- Sb2Te3 (space group C2/m, No. 12), holes in the valence band: r2SCAN with spin–orbit coupling (remark: The undoped crystal's own electrons and holes change the coefficient by 10 μV/K or more up to 10¹⁹ per cm³ at 600 K and up to 10²⁰ at 900 K, and the second set's often at heavier doping and lower temperature too. Those values, of which some even have their sign reversed, hang on the gap, and on giving electrons and holes the same relaxation time. r2SCAN usually makes a gap too narrow. HSE06 gives these bands a gap of 0.38 eV) maximum S²σ/τ at 300 K for abs(S) ≥ 100 μV/K 9.8 ×10¹⁰ W/(m K² s)
- Cu2AlBSe4 (space group I-4, No. 82), holes in the valence band: r2SCAN with spin–orbit coupling maximum S²σ/τ at 300 K for abs(S) ≥ 100 μV/K 14 ×10¹⁰ W/(m K² s)
- β-LiGaO2, holes in the valence band: r2SCAN with spin–orbit coupling maximum PF/τ at 300 K 12 ×10¹⁰ W/(m K² s), maximum PF/τ at 600 K 28 ×10¹⁰ W/(m K² s), maximum PF/τ at 900 K 36 ×10¹⁰ W/(m K² s)
- SrHgO2 (space group R-3m, No. 166), CB electrons: HSE06 with spin–orbit coupling maximum PF/τ at 300 K 21 ×10¹⁰ W/(m K² s), maximum PF/τ at 600 K 53 ×10¹⁰ W/(m K² s), maximum PF/τ at 900 K 78 ×10¹⁰ W/(m K² s)
- In2S3 (space group Imm2, No. 44), holes in the valence band: HSE06 with spin–orbit coupling maximum PF/τ at 300 K 11 ×10¹⁰ W/(m K² s), maximum PF/τ at 600 K 22 ×10¹⁰ W/(m K² s), maximum PF/τ at 900 K 30 ×10¹⁰ W/(m K² s)
- Sb2SiTe4 (space group R-3m, No. 166), holes in the valence band: r2SCAN with spin–orbit coupling (remark: The undoped crystal's own electrons and holes change the coefficient by 10 μV/K or more up to 10¹⁸ per cm³ at 300 K, up to 10¹⁹ at 600 K and up to 10²⁰ at 900 K, and the second set's often at heavier doping and lower temperature too. Those values hang on the gap, and on giving electrons and holes the same relaxation time. r2SCAN usually makes a gap too narrow. HSE06 gives these bands a gap of 0.13 eV) maximum PF/τ at 300 K 23 ×10¹⁰ W/(m K² s), maximum PF/τ at 600 K 57 ×10¹⁰ W/(m K² s)
- Ba2TeSe (space group Pmmn, No. 59), CB electrons: HSE06 with spin–orbit coupling maximum PF/τ at 300 K 10 ×10¹⁰ W/(m K² s), maximum PF/τ at 600 K 28 ×10¹⁰ W/(m K² s), maximum PF/τ at 900 K 51 ×10¹⁰ W/(m K² s)
- Ba5Sb2OSe (space group P4/mmm, No. 123), holes in the valence band: r2SCAN with spin–orbit coupling (remark: The undoped crystal's own electrons and holes change the coefficient by 10 μV/K or more up to 10¹⁸ per cm³ at 900 K, and the second set's often at heavier doping and lower temperature too. Those values hang on the gap, and on giving electrons and holes the same relaxation time. r2SCAN usually makes a gap too narrow) maximum S²σ/τ at 900 K for abs(S) ≥ 100 μV/K 13 ×10¹⁰ W/(m K² s)
- CaAgSb (space group Pnma, No. 62), CB electrons: r2SCAN with spin–orbit coupling (remark: The undoped crystal's own electrons and holes change the coefficient by 10 μV/K or more up to 10¹⁹ per cm³ at 300 K, up to 10¹⁹ at 600 K and up to 10²⁰ at 900 K, and the second set's often at heavier doping and lower temperature too. Those values, of which some even have their sign reversed, hang on the gap, and on giving electrons and holes the same relaxation time. r2SCAN usually makes a gap too narrow. HSE06 gives these bands a gap of 0.33 eV) maximum PF/τ at 600 K 29 ×10¹⁰ W/(m K² s), maximum PF/τ at 900 K 55 ×10¹⁰ W/(m K² s)
- Be4Te3Se (space group P-4m2, No. 115), CB electrons: HSE06 with spin–orbit coupling maximum PF/τ at 300 K 6.5 ×10¹⁰ W/(m K² s), maximum PF/τ at 600 K 21 ×10¹⁰ W/(m K² s), maximum PF/τ at 900 K 42 ×10¹⁰ W/(m K² s)
- AgAsSeO6 (space group P312, No. 149), CB electrons: r2SCAN with spin–orbit coupling (remark: The undoped crystal's own electrons and holes change the coefficient by 10 μV/K or more up to 10¹⁹ per cm³ at 900 K, and the second set's often at heavier doping and lower temperature too. Those values hang on the gap, and on giving electrons and holes the same relaxation time. r2SCAN usually makes a gap too narrow. HSE06 gives these bands a gap of 1.97 eV) maximum PF/τ at 300 K 2.6 ×10¹⁰ W/(m K² s), maximum PF/τ at 600 K 7.1 ×10¹⁰ W/(m K² s), maximum PF/τ at 900 K 13 ×10¹⁰ W/(m K² s)
- BaSrAg2S2F2 (space group P4mm, No. 99), holes in the valence band: HSE06 with spin–orbit coupling maximum PF/τ at 300 K 16 ×10¹⁰ W/(m K² s), maximum PF/τ at 600 K 28 ×10¹⁰ W/(m K² s), maximum PF/τ at 900 K 36 ×10¹⁰ W/(m K² s)
- Rb2Pd3S4 (space group Fmmm, No. 69), CB electrons: r2SCAN with spin–orbit coupling (remark: The undoped crystal's own electrons and holes change the coefficient by 10 μV/K or more up to 10¹⁸ per cm³ at 900 K, and the second set's often at heavier doping and lower temperature too. Those values hang on the gap, and on giving electrons and holes the same relaxation time. r2SCAN usually makes a gap too narrow. HSE06 gives these bands a gap of 2.20 eV) maximum PF/τ at 300 K 20 ×10¹⁰ W/(m K² s), maximum PF/τ at 600 K 36 ×10¹⁰ W/(m K² s), maximum PF/τ at 900 K 39 ×10¹⁰ W/(m K² s)
- In2TeS2 (space group I4_1md, No. 109), CB electrons: HSE06 with spin–orbit coupling maximum PF/τ at 300 K 2.0 ×10¹⁰ W/(m K² s), maximum PF/τ at 600 K 5.3 ×10¹⁰ W/(m K² s), maximum PF/τ at 900 K 12 ×10¹⁰ W/(m K² s)
- RbH2PO4·H2O (space group P21/c), holes: HSE06 with spin–orbit coupling (remark: The holes are so heavy that they may hop rather than move in bands, which the calculation assumes) maximum PF/τ at 600 K 2.3 ×10¹⁰ W/(m K² s), maximum PF/τ at 900 K 2.5 ×10¹⁰ W/(m K² s)
- BaGa4O7 (space group C2/c), holes: HSE06 with spin–orbit coupling maximum PF/τ at 300 K 12 ×10¹⁰ W/(m K² s), maximum PF/τ at 600 K 16 ×10¹⁰ W/(m K² s), maximum PF/τ at 900 K 19 ×10¹⁰ W/(m K² s)
- MgZnSnSe4 (space group I-4, No. 82), holes in the valence band: r2SCAN with spin–orbit coupling maximum S²σ/τ at 300 K for abs(S) ≥ 100 μV/K 9.1 ×10¹⁰ W/(m K² s)
- arsenopyrite-type RhSb2, CB electrons: HSE06 with spin–orbit coupling maximum PF/τ at 300 K 24 ×10¹⁰ W/(m K² s), maximum PF/τ at 600 K 66 ×10¹⁰ W/(m K² s), maximum PF/τ at 900 K 100 ×10¹⁰ W/(m K² s)
- MgAuO2 (space group Cmmm, No. 65), holes in the valence band: HSE06 with spin–orbit coupling maximum PF/τ at 300 K 3.4 ×10¹⁰ W/(m K² s), maximum PF/τ at 600 K 9.5 ×10¹⁰ W/(m K² s), maximum PF/τ at 900 K 18 ×10¹⁰ W/(m K² s)
- MoCr2Si6 (space group C222, No. 21), holes in the valence band: HSE06 with spin–orbit coupling maximum PF/τ at 300 K 8.6 ×10¹⁰ W/(m K² s), maximum PF/τ at 600 K 30 ×10¹⁰ W/(m K² s), maximum PF/τ at 900 K 51 ×10¹⁰ W/(m K² s)
- CaSn2O5 (space group Cmcm, No. 63), CB electrons: HSE06 with spin–orbit coupling maximum PF/τ at 300 K 2.3 ×10¹⁰ W/(m K² s), maximum PF/τ at 600 K 6.3 ×10¹⁰ W/(m K² s), maximum PF/τ at 900 K 11 ×10¹⁰ W/(m K² s)
- Bi2MgO6 (space group P4_2/mnm, No. 136), holes in the valence band: HSE06 with spin–orbit coupling maximum PF/τ at 300 K 5.0 ×10¹⁰ W/(m K² s), maximum PF/τ at 600 K 13 ×10¹⁰ W/(m K² s), maximum PF/τ at 900 K 21 ×10¹⁰ W/(m K² s)
- Sr5Ge2N6 (space group C2/c, No. 15), CB electrons: HSE06 with spin–orbit coupling maximum PF/τ at 300 K 2.2 ×10¹⁰ W/(m K² s), maximum PF/τ at 600 K 6.2 ×10¹⁰ W/(m K² s), maximum PF/τ at 900 K 10 ×10¹⁰ W/(m K² s)
- CaB2C2 (space group I4/mcm, No. 140), holes in the valence band: HSE06 with spin–orbit coupling maximum S²σ/τ at 300 K for abs(S) ≥ 100 μV/K 20 ×10¹⁰ W/(m K² s)